DFT results

DFT-PBEsol gives Ag3CuPd2Sn2 (space group Amm2) a formation energy of -0.18 eV/atom.

DFT (r2SCAN) gives LiZnAsO<sub>4</sub>·H<sub>2</sub>O (space group Pna2<sub>1</sub>) an energy above hull of 15 meV/atom, a cohesive energy of 4.02 eV/atom and a density of 3.29 g/cm³.

DFT-PBEsol gives a (100) film of CaPdBi (about 11 Å thick (on the ordered crystal's own axes)) a theoretical band gap of 0.00 eV.

r²SCAN+U predicts that Cs<sub>2</sub>O<sub>12</sub>Pu<sub>3</sub>Sr (space group P-1) has a field gradient Vzz (Cs) of 7.79 ×10²¹ V/m², a field gradient's asymmetry (Cs) of 0.83, a quadrupole coupling size (Cs) of 0.646 MHz, a highest NQR line (Cs) of 0.128 MHz, a field gradient Vzz (Sr) of 3.43 ×10²¹ V/m² and a field gradient's asymmetry (Sr) of 0.82.

DFT (r2SCAN) gives C<sub>3</sub>Ge<sub>3</sub>Nb<sub>2</sub>Ti<sub>4</sub> (space group C2/c) a plasma frequency of 4.28 eV, a rms Fermi velocity of 4.84 ×10⁵ m/s, a resistivity times mean free path of 14.2 ×10⁻¹⁶ Ω m², a lowest plasma frequency of 3.25 eV, a highest plasma frequency of 4.72 eV and a resistivity times mean free path along best axis of 12.3 ×10⁻¹⁶ Ω m².

Experiment gives SrFe12O19 (P63/mmc) a density of 5.11 g/cm³ (magnetoplumbite (M-type), 298 K, theoretical density from cell dimensions). r²SCAN+U predicts that SrFe12O19 (space group P63/mmc) has a density of 5.07 g/cm³ and an energy above competing phases of 1 meV/atom.

SOGGA predicts that Ag<sub>2</sub>AuNi (space group R3m) (remark: doubtful: it includes the strain energy of another functional's geometry) has a formation energy of 0.11 eV/atom.

hybrid DFT (HSE06) gives Ce<sub>3</sub>HfLi<sub>3</sub>S<sub>8</sub> (space group R-3m) a theoretical band gap of 2.50 eV.

DFT (r2SCAN) gives LaNi<sub>2</sub>Zn<sub>5</sub> (space group Immm) a plasma frequency of 5.02 eV, a rms Fermi velocity of 5.53 ×10⁵ m/s, a resistivity times mean free path of 11.4 ×10⁻¹⁶ Ω m², a lowest plasma frequency of 4.19 eV, a highest plasma frequency of 5.78 eV and a resistivity times mean free path along best axis of 8.73 ×10⁻¹⁶ Ω m².

r²SCAN+rVV10 gives C<sub>6</sub>H<sub>6</sub>BrCuNO<sub>4</sub> (space group P2<sub>1</sub>/c) a nearest neighbours (H–Br) of 2.33 Å.

DFT (r2SCAN) predicts that HfZr2Ni3PdAs4 (space group Pm) has a plasma frequency of 1.10 eV, a rms Fermi velocity of 2.28 ×10⁵ m/s, a resistivity times mean free path of 98.9 ×10⁻¹⁶ Ω m², a lowest plasma frequency of 0.74 eV, a highest plasma frequency of 1.30 eV and a resistivity times mean free path along best axis of 69.1 ×10⁻¹⁶ Ω m².

DFT (r2SCAN) predicts that SrBiO2F (space group P21/m) (at 300 K) has a cubic forces at classical thermal displacements percent of harmonic of 18, a four phonon percent of heat carrying phonons scattering of 9 and a tunnelling percent of conductivity of 8.

PET-OMat-S (machine-learned potential) gives Cd5ZnTe4Se2 (space group Cm) a volume of 32.9 Å³/atom.

DFT (r2SCAN) predicts that AgMgCr4Se8 (space group F-43m) has a field gradient Vzz (Ag) of 0.00 ×10²¹ V/m², a field gradient Vzz (Mg) of 0.00 ×10²¹ V/m², a field gradient Vzz (Cr) of -0.82 ×10²¹ V/m², a field gradient's asymmetry (Cr) of 0.00, a quadrupole coupling size (Cr) of 2.99 MHz and a highest NQR line (Cr) of 1.50 MHz.

DFT (r2SCAN) gives BCFe<sub>6</sub> (space group Pmc2<sub>1</sub>) a magnetisation of 2.11 T and a spin polarisation at Fermi level of -48 %.

hybrid DFT (HSE06) predicts that sodium at the calcium position in fluorite calcium fluoride has a transition level above valence band (+1/0) of 0.68 eV, a transition level below conduction band (+1/0) of 8.77 eV, a transition level above valence band (0/-1) of 1.20 eV and a transition level below conduction band (0/-1) of 8.25 eV.

SevenNet-l3i5 (machine-learned potential) gives InLaNi<sub>2</sub> (space group R-3m) a volume of 20.1 Å³/atom.

optPBE-vdW gives phosphorus at the nitrogen position (next to 4 Ti and 2 W) in N<sub>3</sub>Ti<sub>2</sub>W<sub>2</sub> (space group I4/mmm) (1 in 15) (remark: doubtful: it includes the strain energy of another functional's geometry) a substitution energy of 4.15 eV.

DFT (r2SCAN) predicts that the (10-17) surface of calcite LuBO3 (space group R-3c) has a surface energy of 1.19 J/m2.

PET-OMAD-S (machine-learned potential) gives ordered Hg<sub>0.5</sub>Zn<sub>0.5</sub>Se<sub>0.5</sub>Te<sub>0.5</sub> (space group Pmn2<sub>1</sub>) (+1% uniaxial strain along [100]) a volume of 28.0 Å³/atom.

DFT (r2SCAN) gives the molybdenum 3d core state in beta-dimolybdenum nitride (reference: molybdenum, in space group 229) a binding energy from the Fermi level of 228.22 eV, a binding energy shift of 0.32 eV, an initial state part of the shift of 0.57 eV and a screening part of the shift of -0.26 eV.

PET-OMAD-S (machine-learned potential) gives ordered Mg<sub>0.5</sub>Cd<sub>0.5</sub>I (space group P6<sub>3</sub>/mmc) (remark: without LO-TO splitting) a highest zone-center phonon frequency of 285 cm-1.

r²SCAN+U predicts that Br<sub>6</sub>Fr<sub>2</sub>Pu (space group Fm-3m) has an energy above hull of 0.0 meV/atom and a density of 5.40 g/cm³.

DFT-PBEsol predicts that ordered YTiSn<sub>0.75</sub>Ge<sub>0.25</sub> (space group I4mm) has a lowest optical phonon at the zone centre (negative if imaginary) of 81.99 cm⁻¹.

DFT (r2SCAN) predicts that a Co<sub>4</sub>FeGa(20-1) slab (space group C2/m) has a surface energy of 2.20 J/m2.

r²SCAN+U predicts that AgNi2AuO4 (space group P-6m2) has a plasma frequency of 3.33 eV, a rms Fermi velocity of 3.36 ×10⁵ m/s, a resistivity times mean free path of 16.1 ×10⁻¹⁶ Ω m², a lowest plasma frequency of 2.40 eV, a highest plasma frequency of 3.71 eV and a resistivity times mean free path along best axis of 13.2 ×10⁻¹⁶ Ω m².

r²SCAN+rVV10 gives Fe<sub>2</sub>Ga<sub>2</sub>S<sub>5</sub> (space group P-3m1) a net magnetic moment of 0.00 μB/atom.

r²SCAN+rVV10 with HSE06 band edges predicts that orthorhombic InS(100)/tetragonal Ga<sub>2</sub>AsP(100) [zincblende (110)] has a valence offset (film less substrate) of -1.54 eV and a conduction offset (film less substrate) of -1.41 eV.

HSEsol predicts that WMoSi2 (space group P4mm) has a theoretical band gap of 0.00 eV.

PET-OMAD-S (machine-learned potential) gives LaZr7Si8 (space group Cm) a formation energy of -0.91 eV/atom.

When ZnSnO3 (R3c) is measured, the band gap is 3.4 eV. r²SCAN+rVV10 gives LiNbO3-type ZnSnO3 (space group R3c) a theoretical band gap of 1.99 eV.

DFT (r2SCAN) predicts that Be<sub>2</sub>Se<sub>3</sub>Te<sub>2</sub>Zn<sub>3</sub> (space group R3m) (at 1 GPa) has a theoretical band gap of 1.44 eV.